Computed values

Ga₆AgSc [Cmmm] by r²SCAN => unit-cell volume 284.8 Å³, number of formula units Z 2
Hf5Mn3Ir2 [R-3m] by r²SCAN => unit-cell volume (hexagonal axes, 30 atoms) 487.8 Å³
AuCuRb₂C₄ [P4/mmm] by PBEsol => unit-cell volume (8 atoms) 199.4 Å³
TcPb₃O₆ [Cmc2₁] by r2SCAN+rVV10 => unit-cell volume (40 atoms) 708.4 Å³
Fe₄MnV [F-43m] by BEEF-vdW (remark: doubtful) => unit-cell volume 299.2 Å³, number of formula units Z 4
MoBa₃O₆ [C2/m] by PBEsol => unit-cell volume (Z = 2) 329.2 Å³
Be₂Gd₂GeO₇ [P-42₁m] by r²SCAN => unit-cell volume (Z = 2) 269.5 Å³
Al₂Ni₉Si [P4/mmm] by PET-OMat-S (machine-learned potential) => unit-cell volume (Z = 1) 132.6 Å³
Al₃InP₂As₂ [Pmm2] by SCAN+rVV10 => unit-cell volume 181.2 Å³, number of atoms in the cell 8, volume per atom 22.65 Å³
CuHfGe [Pnma] by r²SCAN => unit-cell volume 188.4 Å³, number of atoms in the cell 12
ScAgGeS₄ [I-4] by SOGGA (remark: doubtful: it relaxed to a cell whose proportions differ from the given one's by over 8%) => unit-cell volume 330.8 Å³, number of atoms in the cell 14
WIn₆O₁₂ [R-3] by HSEsol => unit-cell volume (hexagonal axes) 682.9 Å³, number of atoms in the cell 57, volume per atom 11.98 Å³
Ge₂Nb₂N₅ [P-3m1] by r²SCAN => unit-cell volume 106.6 Å³, number of formula units Z 1
PdTeSe [P3m1] by PBE+D3(BJ) => unit-cell volume (Z = 1) 64.35 Å³
InAl2P3 [Imm2] by PET-OMAD-S (machine-learned potential) => unit-cell volume 263.3 Å³, number of formula units Z 2
Ga₂PAs [Pmc2₁] by r²SCAN => unit-cell volume 171.5 Å³, number of atoms in the cell 8
Pd₆Sr₂As₅ [I4/mmm] by r²SCAN => unit-cell volume 497.6 Å³, number of atoms in the cell 26
Pt₅Ni₄ [I4/mmm] by r²SCAN => unit-cell volume 243.9 Å³, number of atoms in the cell 18
HgIn₄SeTe₂ [P2/m] by PET-MAD-S 1.6 (machine-learned potential) => unit-cell volume (Z = 1) 225.7 Å³
Cu2HfS2Se [C2/m] by PBEsol => unit-cell volume 460.1 Å³, number of formula units Z 4
Ga₂Al₃PBi₄ [R3m] by PBEsol => unit-cell volume (hexagonal axes) 878.2 Å³, number of atoms in the cell 30
Cu₆BaAs₂ [P4/mmm] by PBEsol => unit-cell volume (9 atoms) 147.2 Å³
YCa₃O₄ [R-3m] by r²SCAN => unit-cell volume (hexagonal axes) 661.0 Å³, number of formula units Z 6, volume per atom 13.77 Å³
GaPtTa [F-43m] by r²SCAN => unit-cell volume 218.2 Å³, number of formula units Z 4
RhNi₁₄V [Amm2] by r²SCAN => unit-cell volume (Z = 2) 349.4 Å³
HfZrSe4 [P-4m2] by MACE-MPA-0 (machine-learned potential) => unit-cell volume (6 atoms) 144.9 Å³, volume per atom 24.15 Å³
Mg₃B₄O₉ [C2/c] by PBE0 => unit-cell volume (Z = 4) 628.5 Å³, volume per atom 9.820 Å³
NbRuZn [P63/mmc] by PBEsol => unit-cell volume 88.30 Å³, number of formula units Z 2
Ga₂Li₂STe₃ [C2] by MACE-MPA-0 (machine-learned potential) => unit-cell volume 443.9 Å³, number of formula units Z 2
AlAcLi₂Se₃S [Cm] by r²SCAN => unit-cell volume 372.3 Å³, number of atoms in the cell 16, volume per atom 23.27 Å³
MoTiPb₂O₆ [Fm-3m] by PET-OMat-S (machine-learned potential) => unit-cell volume 521.8 Å³, number of formula units Z 4
1T-SnSe₂ [P-3m1] by MACE-MPA-0+D3(BJ) (machine-learned potential) => unit-cell volume 77.30 Å³, number of atoms in the cell 3